Calculations on Pt2RhNi in P4/mmm, #123 with r²SCAN yield a L* of 89, an a* of 1, a b* (CIELAB color) of 1 and a chroma in the CIE L*a*b* colour space of 2.